1. Ce3RuSn6 in Cmcm: DFT-r2SCAN energy above hull 0.0 meV/atom, cohesive energy 4.42 eV/atom, states at Fermi level 0.62 per eV per atom, unenhanced Sommerfeld coefficient 14.5 mJ/(mol K²), density 7.66 g/cm³, formation energy with spin-orbit coupling -0.644 eV/atom
2. BaAl3 in P63/mmc: DFT-r2SCAN energy above hull 87 meV/atom, cohesive energy 3.40 eV/atom, states at Fermi level 0.79 per eV per atom, unenhanced Sommerfeld coefficient 7.44 mJ/(mol K²), density 3.30 g/cm³
3. Ti-Ir compound TiIr in Cmcm, orthorhombic: DFT-r2SCAN energy above hull 0.0 meV/atom, cohesive energy 6.86 eV/atom, states at Fermi level 0.73 per eV per atom, unenhanced Sommerfeld coefficient 3.46 mJ/(mol K²), density 13.41 g/cm³, formation energy with spin-orbit coupling -0.947 eV/atom
4. La-Ag-In compound LaAg4In8 in I4/mmm, tetragonal: DFT-r2SCAN energy above hull 36 meV/atom, cohesive energy 2.86 eV/atom, states at Fermi level 0.36 per eV per atom, unenhanced Sommerfeld coefficient 10.9 mJ/(mol K²), density 8.36 g/cm³